Simulation summary

r²SCAN+rVV10 gives tetragonal YbCs2Br2F2 (I4/mmm) a bulk modulus B of 27 GPa.
r²SCAN predicts that zinc-blende thallium phosphide has a bulk modulus B of 54 GPa.
r²SCAN+rVV10 gives tetragonal C20H36BrCuN4 (I-4m2) a bulk modulus B of 12 GPa.
GGA-PBEsol gives tetragonal BiSO (I4/mmm) a bulk modulus B of 80 GPa.
PET-MAD-S 1.6+D3(BJ) (machine-learned potential) predicts that monoclinic C7H3F2P (P21/m) has a bulk modulus B of 8 GPa.
r²SCAN gives hexagonal Hg2Yb (P6/mmm) a bulk modulus B of 54 GPa.
PET-OMat-S (machine-learned potential) predicts that trigonal AlY3Mg2 (P-3m1) has a bulk modulus B of 47 GPa.
r²SCAN+U gives CuNiF4 (Pc) a bulk modulus B of 101 GPa.
r²SCAN gives monoclinic Be2MgSe3 (Cc) a bulk modulus B of 67 GPa.
r²SCAN predicts that tetragonal Al2IrRhFe2Hf2 (P-4m2) has a bulk modulus B of 207 GPa.
HSE06+D3(BJ) predicts that Sn2S2SeTe (P3m1) has a bulk modulus B of 40 GPa.
r²SCAN+rVV10 gives orthorhombic La2Ba2Se5 (Cmcm) a bulk modulus B of 46 GPa.
r²SCAN gives rhombohedral Ni13Tc3Zr6Si7 (R3m) a bulk modulus B of 207 GPa.
r²SCAN+rVV10 gives monoclinic C4H12ORe (C2/c) a bulk modulus B of 12 GPa.
r²SCAN predicts that monoclinic InPt2Pd2 (C2/c) has a bulk modulus B of 194 GPa.
r²SCAN predicts that orthorhombic CuV3 (Cmmm) has a bulk modulus B of 184 GPa.
GGA-PBEsol gives Mg6ZrTe8 (Fm-3m) a bulk modulus B of 43 GPa.
r²SCAN predicts that cubic BiNb6Ta (Pm-3) has a bulk modulus B of 173 GPa.
r²SCAN+rVV10 predicts that monoclinic Mg(BF4)2 (magnesium fluoroborate) (C2/m) has a bulk modulus B of 20 GPa.
r²SCAN predicts that NASICON-type calcium titanium phosphate has a bulk modulus B of 70 GPa.
GGA-PBEsol predicts that AgY2AsTe2 (I-4m2) has a bulk modulus B of 45 GPa.
r²SCAN predicts that AgGaSiO4 (I-4) has a bulk modulus B of 87 GPa.
GGA-PBEsol predicts that hexagonal TiZrSi (P-62m) has a bulk modulus B of 146 GPa.
r²SCAN gives monoclinic MnMoAs2 (P21/m) a bulk modulus B of 107 GPa.
GGA-PBEsol gives hexagonal Bi2NiTi6 (P-62m) a bulk modulus B of 117 GPa.
r²SCAN predicts that monoclinic RuNi2 (C2/m) has a bulk modulus B of 245 GPa.
GGA-PBEsol gives orthorhombic ordered Rb0.5K0.5HI2 (I222) a bulk modulus B of 10 GPa.
r²SCAN+rVV10 predicts that C8H14INO2Si (P21) has a bulk modulus B of 11 GPa.
PET-OMat-S (machine-learned potential) gives hexagonal Al2GaLa2Ge (P-6m2) a bulk modulus B of 67 GPa.
PET-OMAD-S (machine-learned potential) predicts that rhombohedral In5N2As2Sb (R3m) has a bulk modulus B of 64 GPa.
r²SCAN+rVV10 gives tetragonal BiCa2Ba2SbS (I4mm) a bulk modulus B of 38 GPa.
r²SCAN predicts that orthorhombic Sr2BN2Cl (Pnma) has a bulk modulus B of 57 GPa.